DFT-r2SCAN run on hexagonal Lu8Te (P-62m) finished: electric field gradient V_zz at Te = -19.1 ×10²¹ V/m², electric field gradient asymmetry η at the tellurium nucleus = 0.00
DFT-PBEsol run on cubic Ba2O6TeZn (Fm-3m) (remark: doubtful) finished: mean electronic dielectric constant ε_∞ = 4.954, zero-frequency electronic refractive index (directional average) = 2.226
DFT-r2SCAN run on cubic Pd2PtSn (F-43m) finished: Pd 4d partial density of states at the Fermi level per eV per Pd atom = 0.30, Pt 5d partial density of states at the Fermi level per eV per Pt atom = 0.34, Sn 5s partial density of states at the Fermi level per eV per Sn atom = 0.063, Sn 5p partial density of states at the Fermi level per eV per Sn atom = 0.38
DFT-r2SCAN run on tetragonal LiN2P (I-42d), at 600 K finished: lattice component of thermal conductivity (κ_l) = 19 W m-1 K-1, isotopically pure lattice thermal conductivity = 19 W m-1 K-1, polycrystalline lattice thermal conductivity (100 nm grain size) = 13 W m-1 K-1, phonon thermal diffusivity D_ph = 5.0 mm²/s, constant-volume heat capacity = 3.74 MJ/(m³ K), heat-capacity-weighted anharmonic phonon linewidth as a percentage of frequency = 1.3
DFT-r2SCAN run on tetragonal AlCo2U2 (P4/mbm), (100) facet, terminated by half a layer of Al over Co finished: E_surf = 1.68 J/m^2
r²SCAN+U+rVV10 run on trigonal Cl6CsMoTl (P312) finished: maximum sphere-projected spin moment = 1.49 μ_B
DFT-r2SCAN run on CrVO4-type indium(III) phosphate, at 300 K finished: 100 × F_cubic/F_harmonic at classical thermal displacements = 12, percent of heat-carrying phonon scattering due to four-phonon processes = 6, tunnelling contribution as a percentage of thermal conductivity = 2
HSE06+SOC run on alpha-La2O9W2, electrons finished: thermoelectric power at 600 K and a carrier density of 1e+18 cm⁻³ = -715 μV K⁻¹, thermoelectric power at 600 K and a carrier density of 1e+19 cm⁻³ = -516 μV K⁻¹, thermoelectric power at 600 K and a carrier density of 1e+20 cm⁻³ = -318 μV K⁻¹, thermoelectric power at 600 K and a carrier density of 1e+21 cm⁻³ = -113 μV K⁻¹